DFT results

| crystal | symmetry | theory | remark | result |
|---|---|---|---|---|
| BaCoPdAs2 | #119 | PBEsol | not the ground state | cell volume V 205.1 Å³; number of formula units Z 2 |
| Zr3Sn | #221 | HSE06 | - | cell volume V (4 atoms) 88.71 Å³ |
| CsBiF6 | Fm-3m | r2SCAN | - | cell volume V (32 atoms) 994.6 Å³ |
| MgCd4Zn3Te8 | #156 | r2SCAN | - | cell volume V 520.4 Å³; number of formula units Z 1 |
| Sr4Pd2Ga3 | #12 | r2SCAN | - | cell volume V 495.5 Å³; number of atoms in the cell 18 |
| Cs2PtSi2 | #164 | MS2 | - | cell volume V 221.9 Å³; number of atoms in the cell 5; volume per atom 44.38 Å³ |
| Ta6C5 | C2/m | r2SCAN | - | cell volume V 263.3 Å³; number of atoms in the cell 22 |
| Sn3Pb3C4Ge2 | #156 | rev-vdW-DF2 | - | cell volume V 257.3 Å³; number of atoms in the cell 12; volume per atom 21.44 Å³ |